First-principles data

crystal, symmetry, functional, result
orthorhombic EuEr2S4, Pnma, r2SCAN shifted to the HSE06 gap, "long-wavelength refractive index 2.44; electronic contribution to the dielectric constant 5.95; index of refraction at 589 nm 2.42; optical birefringence (λ → ∞) 0.178; refractive-index anisotropy at 589 nm 0.305; E_onset (direct absorption, α = 1/μm) 1.65 eV"
orthorhombic Ce2US6, Immm, r2SCAN shifted to the HSE06 gap, "long-wavelength refractive index 3.33; electronic contribution to the dielectric constant 11.1; index of refraction at 589 nm 2.83; optical birefringence (λ → ∞) 0.148; refractive-index anisotropy at 589 nm 0.432; E_onset (direct absorption, α = 1/μm) 1.39 eV"
TlNp2Br6, C2/m, r2SCAN+rVV10 shifted to the HSE06 gap, "long-wavelength refractive index 2.11; electronic contribution to the dielectric constant 4.47; index of refraction at 589 nm 2.06; optical birefringence (λ → ∞) 0.190; refractive-index anisotropy at 589 nm 0.198; E_onset (direct absorption, α = 1/μm) 1.12 eV"
trigonal CsRbNpCl6, P-31c, r2SCAN+rVV10 shifted to the HSE06 gap, long-wavelength refractive index 1.65; electronic contribution to the dielectric constant 2.71; index of refraction at 589 nm 1.67; optical birefringence (λ → ∞) 0.018; refractive-index anisotropy at 589 nm 0.019; ν_d 37